First-principles data

Q: What does r²SCAN give for IrRhHgGa (F-43m, No. 216)?
A: The volume of the unit cell is 246.0 Å³ and the number of atoms in the cell is 16.